Calculated properties

Calculations on VMnFe₄Si₂ (space group R3̄m, rhombohedral) with DFT-r2SCAN yield a mean Bader charge (V) of 1.07 e, a mean Bader charge (Mn) of 0.57 e, a mean Bader charge (Fe) of -0.39 e and a mean Bader charge (Si) of -0.04 e.

Calculations on BFCl2 (space group Cmcm) (at 3 GPa) with TASK yield a calculated smallest direct gap of 6.758 eV.

With DFT-r2SCAN, we obtain for Al₃PAs₂ (space group P6₃mc, hexagonal) (-1% strain applied along the [11̄00] axis) a volume of 22 Å³ per atom.

With DFT-r2SCAN, we obtain for Hf₄Ru₃Cu (space group Pmmm, orthorhombic) a nearest neighbours (Hf–Cu) of 2.79 Å and a nearest neighbours (Hf–Ru) of 2.79 Å.